We ran DFT-r2SCAN on Gd4GeO8 (Pnma) (at 600 K) and found that its frequency below which heat is carried in 100 nm grains (50%) is 67 cm-1 and its frequency below which heat is carried in 100 nm grains (90%) is 313 cm-1.
We ran HSE06 + spin-orbit coupling on electrons in niobium(V) oxide (C2) and found that its Seebeck coefficient at 300 K (doping 1e+18 per cm³) is -580 μV/K, its Seebeck coefficient at 300 K (doping 1e+19 per cm³) is -383 μV/K, its Seebeck coefficient at 300 K (doping 1e+20 per cm³) is -195 μV/K and its Seebeck coefficient at 300 K (doping 1e+21 per cm³) is -66 μV/K.